DFT results

Task: estimate the PBEsol result for HfZr2AlN4 (I-4m2).
Answer: single-crystal elastic constant C33 578.3 GPa, single-crystal elastic constant C44 146.7 GPa, Hill-averaged Poisson ratio 0.230, longitudinal wave velocity of the polycrystalline aggregate 7.692 km/s, transverse elastic wave velocity in the polycrystal 4.555 km/s and Debye temperature from elastic wave velocities 674.4 K

Task: estimate the PBE result for Y3Pt3BiSb2 (I-4m2).
Answer: calculated Eg 0.00 eV

Task: estimate the PBEsol result for Nb2B (P-3m1) (on the lattice of Nb2C).
Answer: mean NN distance 2.222 Å and average nearest-neighbor distance at the 6-coordinate B site 2.222 Å

Task: estimate the PBE+D3(BJ) result for a nanosheet of InGaO2 (P3m1) (3 layers) (remark: doubtful).
Answer: cleavage energy 0.33 J/m^2

Task: estimate the r2SCAN result for BaZn2GeSi (I4mm).
Answer: E_f -0.40 eV/atom

Q: What does HSE06 give for Cs2TiF6 (Fm-3m)?
A: The calculated Eg is 7.34 eV.

Task: estimate the r2SCAN result for Co2MoGa (Fm-3m).
Answer: modulus of rigidity (G) 91 GPa and modulus of elasticity in tension 240 GPa

Task: estimate the PBEsol result for Ti2NbRu3 (P4/mmm).
Answer: lattice parameter a 3.059 Å, unit-cell parameter c 9.327 Å, ρ 9.357 g cm⁻³ and mean NN distance 2.645 Å

Q: What does LDA give for MgAgBi (F-43m)?
A: The E_f is -0.17 eV/atom.

Q: What does r2SCAN give for HgAl2O4 (Fd-3m)?
A: The me* is 0.27 m_0.

Q: What does PBE give for cubic perovskite KTaO3 (-3.6% biaxial strain in the (001) plane) (remark: doubtful)?
A: The hole effective mass mh* harmonically averaged over directions is 1.408 m_0.

Q: What does r2SCAN give for LiTi2Ru3 (P-3m1)?
A: The ρ is 8.21 g cm⁻³, the energy relative to competing phases is 155 meV atom⁻¹, the cohesive energy per atom is 5.38 eV/atom and the N(EF) is 0.69 per eV per atom.

Task: estimate the r2SCAN result for Li3Au (Fm-3m) (+3% uniaxial strain along [001], other dimensions held) (remark: doubtful: the differences between the cells may be largely numerical noise or rounding).
Answer: mean ρ0 × λ over crystal directions 12.76 10⁻¹⁶ Ω m², (ρλ)_ab 12.71 10⁻¹⁶ Ω m² and ρ × λ parallel to the c axis 12.85 10⁻¹⁶ Ω m²

Task: estimate the linear response in PBEsol result for Pd2AgAuH2 (Cmmm).
Answer: λ 0.50

Task: estimate the r²SCAN+rVV10 result for Li2Ti2WOF14 (C2).
Answer: volume per atom 12.0 Å³/atom

Task: estimate the r²SCAN+rVV10, from the optical spectrum result for 4Hb-TaS2 (wavelength: 633, thickness: 10).
Answer: Drude plasma frequency 3.52 eV

Q: What does VASP (PBEsol with hybrid band edges) give for CuAlO₂ with Mg and Ag doping levels of 10^15.7 and 10^16 cm⁻³ (growth conditions: 1100 °C, anion share 0.2, copper share 0.9)?
A: The dopant supersaturation is -1.16 eV.

Q: What does HSE06 give for the (10-10) face of CrF3 (R-3c) (7.1 Å film)?
A: The calculated Eg is 3.24 eV.

Q: What does r²SCAN+rVV10 give for InTaOBr4 (C2)?
A: The magnetic moment is 0.00 Bohr magnetons per atom.

Q: What does PBE give for the (11-20) face of BaPd (P63/mmc)?
A: The electron work function is 2.40 eV.

Task: estimate the r²SCAN+rVV10 result for CsTlSn2Te4 (I222).
Answer: E_f -0.48 eV/atom

Task: estimate the constrained RPA (on PBEsol's bands without spin) result for Cu2ZnO3 (I-4m2).
Answer: on-site Coulomb repulsion U in the frontier d bands from constrained RPA 2.5 eV, U_cRPA/W for the frontier d states 1.55 and energy needed to transfer an electron from one ion to another, normalized by its orbitals' broadening from hopping 1.47

Q: What does Boltzmann equation in PET-MAD, on a structure that the potential relaxed and DFT didn't give for InO (I4/mmm) (temperature: 300)?
A: The relative coherence contribution to the lattice thermal conductivity at 300 K (BTE, machine-learned potential) is 2 %, the 4-phonon scattering normalised by total scattering for heat-transporting modes at 300 K (phonon Boltzmann equation, MLFF) is 8 % and the cutoff MFP giving half of the total lattice thermal conductivity at 300 K by the BTE with a machine-learned force field is 51.9 nm.

Task: estimate the r²SCAN+rVV10 result for Y8P3I8 (P-3m1).
Answer: ρ 5.02 g cm⁻³, energy relative to competing phases 9 meV atom⁻¹, cohesive energy per atom 4.63 eV/atom and N(EF) 0.33 per eV per atom

Task: estimate the r2SCAN result for LiCuF4 (Cmmm).
Answer: ρ 3.92 g cm⁻³, energy relative to competing phases 9 meV atom⁻¹ and cohesive energy per atom 3.68 eV/atom

Q: What does r2SCAN give for YNiH3 (Pm-3m)?
A: The magnetic moment is 0.00 Bohr magnetons per atom.

Task: estimate the r²SCAN, on the structure from HSE06 result for Rb2NaSc(BO3)2 (P-3m1).
Answer: ε∞ (r2SCAN) 3.01

Q: What does PBEsol give for YScS3 (Cmcm)?
A: The E_f is -2.08 eV/atom.

Q: What does PBE give for WCo3B2 (P6/mmm)?
A: The ρ is 10.98 g cm⁻³, the energy relative to competing phases is 181 meV atom⁻¹, the cohesive energy per atom is 6.17 eV/atom and the N(EF) is 0.65 per eV per atom.

Q: What does GLLB-SC give for BiSbTe3 (R3m) (+1.5% uniaxial strain along [1-100])?
A: The calculated min. direct gap is 0.254 eV.

Q: What does r2SCAN give for KNa2RhH4 (I4/m)?
A: The volume per atom is 13.7 Å³/atom.

In the lab, unstrained Al0.5Ga0.5As (alloy, F-43m) shows a thermal conductivity of 11 W/(m K) (alloy).
Task: estimate the PBEsol result for CuAu-ordered GaAlAs2 (P-4m2) (-1.2% biaxial strain in the (110) plane).
Answer: lowest ω_opt(Γ) (< 0 if imaginary) 78.46 cm^-1, average lattice thermal conductivity at 300 K 35.54 W m⁻¹ K⁻¹, lattice thermal conductivity perpendicular to the c axis at 300 K 37.09 W m⁻¹ K⁻¹, κL along the c axis at 300 K 32.44 W m⁻¹ K⁻¹ and lattice thermal conductivity (κxx + κyy + κzz)/3 at 300 K with one isotope per element 35.98 W m⁻¹ K⁻¹